Formula, Space group, Functional, Largest atomic moment [μB], Magnetisation [T], Lead of parallel spins over the best other order [meV per magnetic atom]
Co1 Ga2 O6 Pt1, "R3, No. 146", r2SCAN+U, 2.58, 0.00, -1